DFT results

[r²SCAN] tetragonal ordered Mg0.75Zn0.25Ga3 in P4/mmm, No. 123: plasma energy ħω_p = 8.50 eV, rms electron group velocity at E_F = 12.6 ×10⁵ m/s, figure of merit ρ_0λ = 9.19 ×10⁻¹⁶ Ω m², lowest plasma frequency ω_p = 7.55 eV, largest intraband plasma frequency = 8.94 eV, resistivity–mean free path product along the best axis = 8.41 ×10⁻¹⁶ Ω m²
[r²SCAN] orthorhombic La3InAl in Cmcm, No. 63: plasma energy ħω_p = 2.38 eV, rms electron group velocity at E_F = 3.40 ×10⁵ m/s, figure of merit ρ_0λ = 31.7 ×10⁻¹⁶ Ω m², lowest plasma frequency ω_p = 1.45 eV, largest intraband plasma frequency = 2.86 eV, resistivity–mean free path product along the best axis = 22.5 ×10⁻¹⁶ Ω m²
[r²SCAN] orthorhombic ScZrGa4 in Immm, No. 71: plasma energy ħω_p = 4.31 eV, rms electron group velocity at E_F = 6.43 ×10⁵ m/s, figure of merit ρ_0λ = 17.7 ×10⁻¹⁶ Ω m², lowest plasma frequency ω_p = 3.22 eV, largest intraband plasma frequency = 5.90 eV, resistivity–mean free path product along the best axis = 9.76 ×10⁻¹⁶ Ω m²
[r²SCAN] monoclinic Ti2Mn4Al3C3 in C2/c, No. 15: plasma energy ħω_p = 1.88 eV, rms electron group velocity at E_F = 2.04 ×10⁵ m/s, figure of merit ρ_0λ = 31.6 ×10⁻¹⁶ Ω m², lowest plasma frequency ω_p = 1.13 eV, largest intraband plasma frequency = 2.19 eV, resistivity–mean free path product along the best axis = 24.9 ×10⁻¹⁶ Ω m²
[r²SCAN] monoclinic FePS in P2/m, No. 10: plasma energy ħω_p = 0.96 eV, rms electron group velocity at E_F = 2.33 ×10⁵ m/s, figure of merit ρ_0λ = 135 ×10⁻¹⁶ Ω m², lowest plasma frequency ω_p = 0.50 eV, largest intraband plasma frequency = 1.13 eV, resistivity–mean free path product along the best axis = 101 ×10⁻¹⁶ Ω m²
[r²SCAN] tetragonal PrNi2Bi2 in P4/nmm, No. 129: plasma energy ħω_p = 3.67 eV, rms electron group velocity at E_F = 5.32 ×10⁵ m/s, figure of merit ρ_0λ = 20.6 ×10⁻¹⁶ Ω m², lowest plasma frequency ω_p = 3.04 eV, largest intraband plasma frequency = 3.95 eV, resistivity–mean free path product along the best axis = 17.8 ×10⁻¹⁶ Ω m²
[r2SCAN+rVV10] tetragonal Ba2BiSb2 in P4/mbm, No. 127: plasma energy ħω_p = 2.99 eV, rms electron group velocity at E_F = 4.64 ×10⁵ m/s, figure of merit ρ_0λ = 27.9 ×10⁻¹⁶ Ω m², lowest plasma frequency ω_p = 2.36 eV, largest intraband plasma frequency = 3.25 eV, resistivity–mean free path product along the best axis = 25.2 ×10⁻¹⁶ Ω m²
[r²SCAN] tetragonal La5Si3O in I4/mcm, No. 140: plasma energy ħω_p = 1.72 eV, rms electron group velocity at E_F = 2.08 ×10⁵ m/s, figure of merit ρ_0λ = 39.5 ×10⁻¹⁶ Ω m², lowest plasma frequency ω_p = 1.18 eV, largest intraband plasma frequency = 1.93 eV, resistivity–mean free path product along the best axis = 32.4 ×10⁻¹⁶ Ω m²
[r²SCAN] La2Ga2Sn in Cmcm: plasma energy ħω_p = 2.45 eV, rms electron group velocity at E_F = 4.28 ×10⁵ m/s, figure of merit ρ_0λ = 36.0 ×10⁻¹⁶ Ω m², lowest plasma frequency ω_p = 0.88 eV, largest intraband plasma frequency = 3.15 eV, resistivity–mean free path product along the best axis = 21.8 ×10⁻¹⁶ Ω m²
[r²SCAN] monoclinic BaNiIn in C2/m, No. 12: plasma energy ħω_p = 3.04 eV, rms electron group velocity at E_F = 4.22 ×10⁵ m/s, figure of merit ρ_0λ = 24.4 ×10⁻¹⁶ Ω m², lowest plasma frequency ω_p = 1.77 eV, largest intraband plasma frequency = 4.21 eV, resistivity–mean free path product along the best axis = 13.9 ×10⁻¹⁶ Ω m²
[r²SCAN] HgZnF6 in P-1: plasma energy ħω_p = 0.86 eV, rms electron group velocity at E_F = 1.54 ×10⁵ m/s, figure of merit ρ_0λ = 108 ×10⁻¹⁶ Ω m², lowest plasma frequency ω_p = 0.71 eV, largest intraband plasma frequency = 1.00 eV, resistivity–mean free path product along the best axis = 81.9 ×10⁻¹⁶ Ω m²
[r²SCAN] orthorhombic ScRhP in Pnma, No. 62: plasma energy ħω_p = 2.88 eV, rms electron group velocity at E_F = 2.73 ×10⁵ m/s, figure of merit ρ_0λ = 18.0 ×10⁻¹⁶ Ω m², lowest plasma frequency ω_p = 2.03 eV, largest intraband plasma frequency = 3.30 eV, resistivity–mean free path product along the best axis = 14.0 ×10⁻¹⁶ Ω m²
[r²SCAN] tetragonal Ag6GaSn in P4/mmm, No. 123: plasma energy ħω_p = 7.74 eV, rms electron group velocity at E_F = 11.4 ×10⁵ m/s, figure of merit ρ_0λ = 9.67 ×10⁻¹⁶ Ω m², lowest plasma frequency ω_p = 7.68 eV, largest intraband plasma frequency = 7.77 eV, resistivity–mean free path product along the best axis = 9.60 ×10⁻¹⁶ Ω m²
[r²SCAN] Y4Ni2Pd in I-42d: plasma energy ħω_p = 1.79 eV, rms electron group velocity at E_F = 2.29 ×10⁵ m/s, figure of merit ρ_0λ = 39.4 ×10⁻¹⁶ Ω m², lowest plasma frequency ω_p = 1.70 eV, largest intraband plasma frequency = 1.94 eV, resistivity–mean free path product along the best axis = 38.6 ×10⁻¹⁶ Ω m²
[r²SCAN] tetragonal Ca2NiPd3Ge4 in P-4m2, No. 115: plasma energy ħω_p = 5.19 eV, rms electron group velocity at E_F = 6.43 ×10⁵ m/s, figure of merit ρ_0λ = 12.0 ×10⁻¹⁶ Ω m², lowest plasma frequency ω_p = 3.25 eV, largest intraband plasma frequency = 5.93 eV, resistivity–mean free path product along the best axis = 9.02 ×10⁻¹⁶ Ω m²
[r²SCAN] hexagonal Sr3Zn2Al4 in P-6m2, No. 187: plasma energy ħω_p = 3.51 eV, rms electron group velocity at E_F = 5.05 ×10⁵ m/s, figure of merit ρ_0λ = 22.5 ×10⁻¹⁶ Ω m², lowest plasma frequency ω_p = 3.26 eV, largest intraband plasma frequency = 3.95 eV, resistivity–mean free path product along the best axis = 18.1 ×10⁻¹⁶ Ω m²
[r²SCAN] CaIr2SiAs in P4/nmm: plasma energy ħω_p = 4.07 eV, rms electron group velocity at E_F = 4.90 ×10⁵ m/s, figure of merit ρ_0λ = 16.1 ×10⁻¹⁶ Ω m², lowest plasma frequency ω_p = 2.56 eV, largest intraband plasma frequency = 4.65 eV, resistivity–mean free path product along the best axis = 12.7 ×10⁻¹⁶ Ω m²
[r2SCAN+rVV10] Ba3Pt2 in R-3m: plasma energy ħω_p = 2.54 eV, rms electron group velocity at E_F = 5.29 ×10⁵ m/s, figure of merit ρ_0λ = 40.7 ×10⁻¹⁶ Ω m², lowest plasma frequency ω_p = 2.51 eV, largest intraband plasma frequency = 2.56 eV, resistivity–mean free path product along the best axis = 40.6 ×10⁻¹⁶ Ω m²
[r²SCAN] NdAu3Al7 in R-3c: plasma energy ħω_p = 3.58 eV, rms electron group velocity at E_F = 7.07 ×10⁵ m/s, figure of merit ρ_0λ = 28.1 ×10⁻¹⁶ Ω m², lowest plasma frequency ω_p = 2.23 eV, largest intraband plasma frequency = 4.09 eV, resistivity–mean free path product along the best axis = 22.1 ×10⁻¹⁶ Ω m²
[r2SCAN+rVV10] orthorhombic Ca4MgN in Cmcm, No. 63: plasma energy ħω_p = 2.39 eV, rms electron group velocity at E_F = 3.90 ×10⁵ m/s, figure of merit ρ_0λ = 36.6 ×10⁻¹⁶ Ω m², lowest plasma frequency ω_p = 1.92 eV, largest intraband plasma frequency = 3.12 eV, resistivity–mean free path product along the best axis = 22.7 ×10⁻¹⁶ Ω m²
[r2SCAN+rVV10] orthorhombic Ba3Pd2As2 in Immm, No. 71: plasma energy ħω_p = 1.89 eV, rms electron group velocity at E_F = 3.43 ×10⁵ m/s, figure of merit ρ_0λ = 51.8 ×10⁻¹⁶ Ω m², lowest plasma frequency ω_p = 0.71 eV, largest intraband plasma frequency = 3.09 eV, resistivity–mean free path product along the best axis = 20.0 ×10⁻¹⁶ Ω m²
[r²SCAN] orthorhombic Hf5Rh6Au in Immm, No. 71: plasma energy ħω_p = 3.74 eV, rms electron group velocity at E_F = 4.36 ×10⁵ m/s, figure of merit ρ_0λ = 16.2 ×10⁻¹⁶ Ω m², lowest plasma frequency ω_p = 2.86 eV, largest intraband plasma frequency = 4.88 eV, resistivity–mean free path product along the best axis = 9.79 ×10⁻¹⁶ Ω m²
[r²SCAN] Ba3GaGe3 in Imm2: plasma energy ħω_p = 2.54 eV, rms electron group velocity at E_F = 4.52 ×10⁵ m/s, figure of merit ρ_0λ = 35.7 ×10⁻¹⁶ Ω m², lowest plasma frequency ω_p = 0.83 eV, largest intraband plasma frequency = 3.81 eV, resistivity–mean free path product along the best axis = 16.1 ×10⁻¹⁶ Ω m²
[r²SCAN] orthorhombic Y2NiPtAl4 in Amm2, No. 38: plasma energy ħω_p = 3.90 eV, rms electron group velocity at E_F = 5.53 ×10⁵ m/s, figure of merit ρ_0λ = 19.0 ×10⁻¹⁶ Ω m², lowest plasma frequency ω_p = 2.86 eV, largest intraband plasma frequency = 4.92 eV, resistivity–mean free path product along the best axis = 12.3 ×10⁻¹⁶ Ω m²
[r²SCAN] rhombohedral Y2CuZn16 in R3m, No. 160: plasma energy ħω_p = 4.02 eV, rms electron group velocity at E_F = 6.02 ×10⁵ m/s, figure of merit ρ_0λ = 19.9 ×10⁻¹⁶ Ω m², lowest plasma frequency ω_p = 4.02 eV, largest intraband plasma frequency = 4.03 eV, resistivity–mean free path product along the best axis = 19.5 ×10⁻¹⁶ Ω m²
[r²SCAN] monoclinic CsAg5F8 in C2/m, No. 12: plasma energy ħω_p = 0.66 eV, rms electron group velocity at E_F = 1.08 ×10⁵ m/s, figure of merit ρ_0λ = 130 ×10⁻¹⁶ Ω m², lowest plasma frequency ω_p = 0.24 eV, largest intraband plasma frequency = 0.92 eV, resistivity–mean free path product along the best axis = 61.0 ×10⁻¹⁶ Ω m²
[r²SCAN] rhombohedral YPt4CuGa2 in R-3m, No. 166: plasma energy ħω_p = 4.88 eV, rms electron group velocity at E_F = 6.85 ×10⁵ m/s, figure of merit ρ_0λ = 15.2 ×10⁻¹⁶ Ω m², lowest plasma frequency ω_p = 3.19 eV, largest intraband plasma frequency = 5.53 eV, resistivity–mean free path product along the best axis = 11.8 ×10⁻¹⁶ Ω m²
[r²SCAN] tetragonal ordered Sr0.5Ca0.5Ag in P4/mmm, No. 123: plasma energy ħω_p = 5.62 eV, rms electron group velocity at E_F = 6.61 ×10⁵ m/s, figure of merit ρ_0λ = 11.3 ×10⁻¹⁶ Ω m², lowest plasma frequency ω_p = 5.59 eV, largest intraband plasma frequency = 5.68 eV, resistivity–mean free path product along the best axis = 11.2 ×10⁻¹⁶ Ω m²
[r2SCAN+rVV10] monoclinic KHg2F6 in C2/m, No. 12: plasma energy ħω_p = 2.13 eV, rms electron group velocity at E_F = 3.38 ×10⁵ m/s, figure of merit ρ_0λ = 36.9 ×10⁻¹⁶ Ω m², lowest plasma frequency ω_p = 0.11 eV, largest intraband plasma frequency = 3.68 eV, resistivity–mean free path product along the best axis = 12.4 ×10⁻¹⁶ Ω m²
[r²SCAN] cubic V6RhCu in Pm-3, No. 200: plasma energy ħω_p = 2.96 eV, rms electron group velocity at E_F = 2.24 ×10⁵ m/s, figure of merit ρ_0λ = 14.2 ×10⁻¹⁶ Ω m²
[r2SCAN+rVV10] SrAlBi in Pnma: plasma energy ħω_p = 1.50 eV, rms electron group velocity at E_F = 3.92 ×10⁵ m/s, figure of merit ρ_0λ = 93.5 ×10⁻¹⁶ Ω m², lowest plasma frequency ω_p = 1.17 eV, largest intraband plasma frequency = 1.92 eV, resistivity–mean free path product along the best axis = 57.5 ×10⁻¹⁶ Ω m²
[r2SCAN+rVV10] CrHfSe4 in P2/m: plasma energy ħω_p = 2.68 eV, rms electron group velocity at E_F = 3.88 ×10⁵ m/s, figure of merit ρ_0λ = 28.5 ×10⁻¹⁶ Ω m², lowest plasma frequency ω_p = 2.16 eV, largest intraband plasma frequency = 3.16 eV, resistivity–mean free path product along the best axis = 21.1 ×10⁻¹⁶ Ω m²